RbO8 (space group P4/mmm), neutral O interstitial, 36-atom cell
functional: r²SCAN+D4
density of states within about 0.4 eV of the Fermi level: 0.602 states/eV per atom